Calculated properties

Crystal & Space group & Method & Energy above hull [meV/atom] & Cohesive energy [eV/atom] & States at Fermi level [per eV per atom] & Unenhanced Sommerfeld coefficient [mJ/(mol K²)] & Density [g/cm³] & Formation energy with spin-orbit coupling [eV/atom] \\
\hline
Mo5 V2 W1 & I4/mmm, No. 139 & DFT-r2SCAN & 5 & 5.79 & 0.43 & 8.16 & 10.56 & -0.101 \\
YHf3Ru4 & R-3m & DFT-r2SCAN & 21 & 6.77 & 0.24 & 4.48 & 12.22 & -0.728 \\